DFT results

When Cu on Zn's site in Ag2ZnGeTe4 (I-4) is calculated with a hydrogen-like model (on r²SCAN+rVV10's band mass) (remark: a hydrogen-like estimate), the defect's acceptor level, above the valence-band top is 0.03 eV and the defect's deepest level, from the nearer band edge is 0.03 eV. We ran r²SCAN, against HSE06's band edges on Ti on Ge's site in Ag2GeS3 (Cmc21) and found that its defect's acceptor level, above the valence-band top is 1.60 eV and its defect's deepest level, from the nearer band edge is 0.04 eV. When a phosphorus-on-sulfur substitution (P$_\text{S}$) in ZnBe$_2$SeS$_2$ (Cmc2$_1$) is calculated with r²SCAN+rVV10, against HSE06's band edges, the defect's acceptor level, above the valence-band top is 1.01 eV, the defect's deepest level, from the nearer band edge is 1.01 eV, the peak energy of the acceptor's emission is 2.68 eV and the defect's classical barrier to capture is 4.45 eV. When an oxygen self-interstitial (O$_\text{i}$) in BaSr$_3$Ti$_4$O$_{12}$ (I4mm) is calculated with r²SCAN, against HSE06's band edges, the defect's acceptor level, above the valence-band top is 2.24 eV and the defect's deepest level, from the nearer band edge is 1.11 eV.